Calculated properties

With r2SCAN, we obtain for orthorhombic GdNiO3 (remark: the magnetic order is undecided) a magnetic moment of 8.0 μB per formula unit.
Calculations on InS (space group P6_3mc) with r2SCAN+rVV10 yield a magnetic moment per formula unit of 0.00 μB.
Calculations on KCoF4 (space group C2/m) with r2SCAN+U yield a magnetic moment of 0.00 μB per formula unit.
Calculations on NaSbBr6 (space group R3) with r2SCAN+rVV10 yield a total magnetic moment of 0.00 μB/formula unit.
Calculations on LiZnGaSi3AsSe (space group R-3m) with r2SCAN yield a net magnetic moment per formula unit of 0.00 μB.
With r2SCAN+U, we obtain for Bi3CrO6 (space group P2_1/m) a total spin moment per formula unit of 0.00 μB.
With r2SCAN+rVV10, we obtain for C20H14CuN10O14S4 (space group P-1) a magnetic moment of 1.00 μB/formula unit.
Calculations on K2MoCl6 (space group I4/mmm) with r2SCAN+rVV10 yield a total magnetic moment of 0.00 μB/formula unit.
Calculations on Zr5Hg4 (space group P6_3/mcm) with r2SCAN yield a net moment of 0.00 μB/formula unit.
Calculations on SrGeOSe2 (space group P2_12_12_1) with r2SCAN+rVV10 yield a net moment of 0.00 μB per formula unit.
With r2SCAN+rVV10, we obtain for Re3Ni (space group Pmmn) a net magnetic moment of 0.00 μB/formula unit.
With WC, we obtain for Fe2AlB2 (space group Cmmm) a total spin moment of 2.60 μB/formula unit.
With r2SCAN+rVV10, we obtain for NaCaAs (space group P4/nmm) a net magnetic moment per formula unit of 0.00 μB.
With r2SCAN, we obtain for CaB2C2 (space group I4/mcm) a magnetic moment per formula unit of 0.00 μB.
Calculations on La2TiMnO6 (space group Fm-3m) with LDA (remark: other calculations of this phase find no net moment) yield a net moment of 1.00 μB per formula unit.
Calculations on Mg2GaPN4 (space group Pmn2_1) with r2SCAN+rVV10 yield a total magnetic moment of 0.00 μB per formula unit.
Calculations on MoFe2ScN (space group P4/mmm) with WC yield a total spin moment of 0.00 μB/formula unit.
Calculations on CuCoOS (space group P2_1/m) with r2SCAN yield a magnetic moment of 0.00 μB per formula unit.
With r2SCAN, we obtain for K2LiVO4 (space group P2_1/m) a net magnetic moment per formula unit of 0.00 μB.
With r2SCAN, we obtain for Mo3NiB3 (space group Cmcm) a magnetic moment per formula unit of 0.00 μB.
Calculations on β-KrF2 (space group P42/mnm) with r2SCAN+D4 yield a magnetic moment of 0.00 μB per formula unit.
Calculations on BaFePtP2 (space group F222) with BLYP yield a total magnetic moment of 0.00 μB per formula unit.
Calculations on Ba2ZrSbO6 (space group R3) with r2SCAN yield a total magnetic moment of 0.00 μB per formula unit.
Calculations on LaRh (space group P6_3/mmc) with PBEsol yield a total spin moment per formula unit of 0.00 μB.